At the r2SCAN with HSE06 band edges level, Mo₈P₅/Si (100) (remark: this method failed its lab check) shows a barrier height ΦBn of 0.59 eV and a barrier height ΦBp of 0.53 eV.